First-principles data

[r2SCAN+rVV10] Bi2Cd (Pnnm): energy above hull (E_hull) = 77 meV/atom, cohesive energy per atom = 2.06 eV per atom, N(EF) = 0.47 per eV per atom, bare Sommerfeld coefficient = 3.30 mJ/(mol K²), crystallographic density Dx = 9.63 g/cm³, E_form (SOC) = 0.095 eV per atom
[PBEsol+DMFT] CsCl-type AlRh, under uniaxial strain of +2% in the [110] direction: electronic specific heat coefficient = 1.270 mJ/(mol K²)
[PBEsol+DMFT] Co5Si (P-3m1): electronic specific heat coefficient = 114.30 mJ/(mol K²)
[r2SCAN] IrNi6Rh (P-6m2): energy above hull (E_hull) = 35 meV/atom, cohesive energy per atom = 5.03 eV per atom, N(EF) = 1.36 per eV per atom, bare Sommerfeld coefficient = 25.60 mJ/(mol K²), crystallographic density Dx = 11.62 g/cm³, E_form (SOC) = 0.025 eV per atom